Simulation summary

| formula | symmetry | theory | remark | result |
|---|---|---|---|---|
| Ba3Dy2P4S16 | #60 | SCAN | - | cell volume (Z = 4) 2510 Å³ |
| TmCuSe2 | #156 | r2SCANh | - | unit cell volume (Z = 1) 89.88 Å³ |
| HoAu3 | Pmmn | HSEsol | - | unit cell volume (8 atoms) 151.1 Å³ |
| K4FeTe3O12 | #160 | r²SCAN | - | unit-cell volume (hexagonal axes, Z = 3) 855.0 Å³ |
| W2S3Se | #164 | r2SCAN+D3(BJ) | - | unit-cell volume 222.9 Å³; number of formula units Z 2 |
| Mg5ZnN4 | #59 | r²SCAN | - | conventional cell volume 242.8 Å³; number of formula units Z 2 |
| SrFeCO2 | P4/mmm | SevenNet-0 (machine-learned potential) | - | unit cell volume (5 atoms) 59.05 Å³ |
| Hf3Te2Se | #155 | LDA | - | unit cell volume (hexagonal axes) 375.7 Å³; number of atoms in the cell 18; volume per atom 20.87 Å³ |
| 1T-niobium disulfide | - | r2SCAN+D3(BJ) | - | unit cell volume (Z = 1) 57.51 Å³ |
| Zr3TiTa4Si4 | #107 | HSE06 | - | unit cell volume 423.9 Å³; number of atoms in the cell 24; volume per atom 17.66 Å³ |
| diniobium carbide | #136 | PET-OMat-S (machine-learned potential) | - | unit-cell volume (Z = 2) 86.77 Å³ |
| RuIrNi3Al5 | #8 | SevenNet-0 (machine-learned potential) | - | unit cell volume 279.4 Å³; number of formula units Z 2 |
| LaTlI | #164 | rVV10 | - | cell volume V 227.0 Å³; number of formula units Z 2 |
| ordered Sc0.5In0.5N | #123 | PBEsol | - | unit cell volume 47.49 Å³; number of atoms in the cell 4; volume per atom 11.87 Å³ |
| K2CaGeO4 | #82 | PBEsol | - | unit cell volume 278.6 Å³; number of formula units Z 2 |
| Fe5Ir | #123 | SevenNet-l3i5 (machine-learned potential) | doubtful: it relaxed to a cell whose proportions differ from the given one's by over 8% | volume of the unit cell (6 atoms) 72.83 Å³ |
| Cu2SiSe3 | #44 | HSE06 | - | unit cell volume 252.5 Å³; number of formula units Z 2 |
| MgLu2Ge2 | #127 | PBEsol | - | unit cell volume (10 atoms) 204.0 Å³; volume per atom 20.40 Å³ |
| CsCl-type RhIn | #221 | LDA | - | cell volume V 31.39 Å³; number of formula units Z 1; volume per atom 15.70 Å³ |
| In2PbBr6 | #146 | r2SCAN+D3(BJ) | - | volume of the unit cell (hexagonal axes, 27 atoms) 973.4 Å³; volume per atom 36.05 Å³ |
| TiMo5Ge2 | #115 | SevenNet-0 (machine-learned potential) | - | unit-cell volume (Z = 1) 122.3 Å³ |
| HfSeS4 | #2 | HSE06+D3(BJ) | - | volume of the conventional unit cell 124.5 Å³; number of formula units Z 1; volume per atom 20.76 Å³ |
| Sr3Cu2IrO9 | #164 | r²SCAN | - | unit-cell volume (15 atoms) 177.0 Å³; volume per atom 11.80 Å³ |
| TlPbGaF6 | #143 | LDA | doubtful: it relaxed to a cell whose proportions differ from the given one's by over 8% | cell volume (9 atoms) 125.0 Å³ |